Calculated properties

BaSnGe (space group P-3m1), start: HSE06 | G₀W₀@HSE06 with spin-orbit coupling | energy margin of the topological classification (G0W0): 0.83 eV